{"compound": "K2Sc2Te6Zr", "space_group": "C2/m", "method": "r2SCAN+rVV10", "conventional cell volume (22 atoms) [Å³]": 748.4}
{"compound": "CsScS2", "space_group": "P63/mmc", "method": "MACE-MPA-0 (machine-learned potential)", "conventional cell volume (Z = 2) [Å³]": 209.9}
{"compound": "Al3Ga2", "space_group": "R-3m", "method": "DFT-r2SCAN", "conventional cell volume (hexagonal axes) [Å³]": 246.0, "number of formula units Z": 3}
{"compound": "Pb2SSe3Sn2", "space_group": "I4/mmm", "method": "DFT-PBEsol", "conventional cell volume [Å³]": 428.7, "number of formula units Z": 2}
{"compound": "Ga3RhRu2", "space_group": "Cmmm", "method": "DFT-r2SCAN", "conventional cell volume (12 atoms) [Å³]": 161.6}
{"compound": "Br9Cs3P2", "space_group": "P-3m1", "method": "SevenNet-0 (machine-learned potential)", "conventional cell volume (14 atoms) [Å³]": 532.7}
{"compound": "Hf2CoCuGa2", "space_group": "P3m1", "method": "DFT-r2SCAN", "conventional cell volume [Å³]": 94.86, "number of formula units Z": 1}
{"compound": "C4HfNY4", "space_group": "I4/m", "method": "DFT-PBEsol", "conventional cell volume [Å³]": 294.7, "number of atoms in the cell": 20}
{"compound": "Cr3PdTe8", "space_group": "R-3m", "method": "r2SCAN+rVV10", "conventional cell volume (hexagonal axes) [Å³]": 957.2, "number of atoms in the cell": 36, "volume per atom [Å³]": 26.59}
{"compound": "CuIrO3", "space_group": "P21", "method": "DFT-r2SCAN", "conventional cell volume (Z = 16) [Å³]": 828.0}
{"compound": "IrPt8", "space_group": "I4/mmm", "method": "DFT-PBEsol", "conventional cell volume (18 atoms) [Å³]": 268.7, "volume per atom [Å³]": 14.93}
{"compound": "BeSe2Zn", "space_group": "Pmn21", "method": "PET-MAD-S 1.6 (machine-learned potential)", "conventional cell volume (8 atoms) [Å³]": 158.3}
{"compound": "CuPt-ordered AlAs2Ga", "method": "PET-MAD-S 1.6 (machine-learned potential)", "conventional cell volume (hexagonal axes) [Å³]": 274.4, "number of formula units Z": 3}
{"compound": "AlInS3", "space_group": "Cmc21", "method": "rVV10", "conventional cell volume [Å³]": 459.0, "number of formula units Z": 4}
{"compound": "Cu2P3Rh4", "space_group": "P-3m1", "method": "DFT-r2SCAN", "conventional cell volume (9 atoms) [Å³]": 123.7}
{"compound": "Mg5Sb4Sr", "space_group": "P-3m1", "method": "PET-OMAD-S (machine-learned potential)", "conventional cell volume (10 atoms) [Å³]": 275.9, "volume per atom [Å³]": 27.59}